{"formula": "CrZn3P4", "sg": "C2/m", "xc": "r2SCAN+rVV10", "site magnetic moment (max.) [Bohr magnetons]": 2.08, "μ_0M_s [T]": 0.00, "absolute spin polarisation at the Fermi level [%]": 0.00, "magnetic energy difference ΔE = E_other − EFM (lowest-energy other order) [meV per magnetic atom]": -28}
{"formula": "molybdenum silver silicide MoAgSi₂", "sg": "P4mm", "xc": "r²SCAN", "remark": "the magnetic order is undecided", "site magnetic moment (max.) [Bohr magnetons]": 0.30, "μ_0M_s [T]": 0.04, "absolute spin polarisation at the Fermi level [%]": 45, "magnetic energy difference ΔE = E_other − EFM (lowest-energy other order) [meV per magnetic atom]": 0.0}
{"formula": "calcium bismuth manganese oxide Ca₂BiMnO₆", "sg": "Cmc2₁", "xc": "HSE", "remark": "the magnetic order is undecided", "site magnetic moment (max.) [Bohr magnetons]": 1.55, "μ_0M_s [T]": 0.16, "magnetic energy difference ΔE = E_other − EFM (lowest-energy other order) [meV per magnetic atom]": 0.0}
{"formula": "GeRuSiO₆", "sg": "P4̄2₁m", "xc": "r²SCAN", "site magnetic moment (max.) [Bohr magnetons]": 0.86, "μ_0M_s [T]": 0.00, "absolute spin polarisation at the Fermi level [%]": 0.00}
{"formula": "tantalum selenide Ta₅Se₈", "sg": "P3̄m1", "xc": "optB86b-vdW", "site magnetic moment (max.) [Bohr magnetons]": 0.48, "μ_0M_s [T]": 0.06, "absolute spin polarisation at the Fermi level [%]": 39, "magnetic energy difference ΔE = E_other − EFM (lowest-energy other order) [meV per magnetic atom]": 14}
{"formula": "chromium osmium oxide CrOsO₄", "sg": "I4₁md", "xc": "r2SCAN+rVV10", "site magnetic moment (max.) [Bohr magnetons]": 2.24, "μ_0M_s [T]": 0.00, "magnetic energy difference ΔE = E_other − EFM (lowest-energy other order) [meV per magnetic atom]": -44}
{"formula": "titanium molybdenum nitride TiMoN₂", "sg": "P6̄m2", "xc": "r²SCAN", "remark": "the magnetic order is undecided", "site magnetic moment (max.) [Bohr magnetons]": 0.17, "μ_0M_s [T]": 0.10, "absolute spin polarisation at the Fermi level [%]": 24, "magnetic energy difference ΔE = E_other − EFM (lowest-energy other order) [meV per magnetic atom]": -0.7}
{"formula": "LiNiTiO4", "sg": "Imma", "xc": "r2SCAN+U", "site magnetic moment (max.) [Bohr magnetons]": 0.99, "μ_0M_s [T]": 0.16, "magnetic energy difference ΔE = E_other − EFM (lowest-energy other order) [meV per magnetic atom]": 5}
{"formula": "intermetallic MgTi₅Ga₃", "sg": "P6₃/mcm", "xc": "r²SCAN", "remark": "the magnetic order is undecided", "site magnetic moment (max.) [Bohr magnetons]": 0.32, "μ_0M_s [T]": 0.00, "absolute spin polarisation at the Fermi level [%]": 0.00, "magnetic energy difference ΔE = E_other − EFM (lowest-energy other order) [meV per magnetic atom]": -1}
{"formula": "NbVS3", "sg": "P6322", "xc": "r2SCAN+rVV10", "remark": "the magnetic order is undecided", "site magnetic moment (max.) [Bohr magnetons]": 1.76, "μ_0M_s [T]": 0.00, "absolute spin polarisation at the Fermi level [%]": 0.00, "magnetic energy difference ΔE = E_other − EFM (lowest-energy other order) [meV per magnetic atom]": -3}
{"formula": "SnTaS3", "sg": "P-1", "xc": "r2SCAN+rVV10", "remark": "the magnetic order is undecided", "site magnetic moment (max.) [Bohr magnetons]": 0.09, "μ_0M_s [T]": 0.01, "absolute spin polarisation at the Fermi level [%]": 3, "magnetic energy difference ΔE = E_other − EFM (lowest-energy other order) [meV per magnetic atom]": 1}
{"formula": "BaFeTeO6", "sg": "C2", "xc": "r2SCANh", "remark": "the magnetic order is undecided", "site magnetic moment (max.) [Bohr magnetons]": 3.25, "μ_0M_s [T]": 0.00, "magnetic energy difference ΔE = E_other − EFM (lowest-energy other order) [meV per magnetic atom]": -1}
{"formula": "sodium titanium oxide Na₂Ti₅O₁₀", "sg": "P2/m", "xc": "r²SCAN", "site magnetic moment (max.) [Bohr magnetons]": 0.32, "μ_0M_s [T]": 0.00, "absolute spin polarisation at the Fermi level [%]": 0.00, "magnetic energy difference ΔE = E_other − EFM (lowest-energy other order) [meV per magnetic atom]": -10}
{"formula": "gold ruthenium oxide Au₂RuO₅", "sg": "P2₁/c", "xc": "r2SCAN+rVV10", "site magnetic moment (max.) [Bohr magnetons]": 0.99, "μ_0M_s [T]": 0.00, "absolute spin polarisation at the Fermi level [%]": 0.00, "magnetic energy difference ΔE = E_other − EFM (lowest-energy other order) [meV per magnetic atom]": -63}
{"formula": "intermetallic Y₂Zn₃", "sg": "Cmcm", "xc": "r²SCAN", "remark": "the magnetic order is undecided", "site magnetic moment (max.) [Bohr magnetons]": 0.16, "μ_0M_s [T]": 0.05, "absolute spin polarisation at the Fermi level [%]": 21, "magnetic energy difference ΔE = E_other − EFM (lowest-energy other order) [meV per magnetic atom]": 3}
{"formula": "AlTi(BO₃)₂", "sg": "R3̄", "xc": "r2SCAN+U", "site magnetic moment (max.) [Bohr magnetons]": 0.75, "μ_0M_s [T]": 0.00, "magnetic energy difference ΔE = E_other − EFM (lowest-energy other order) [meV per magnetic atom]": -1}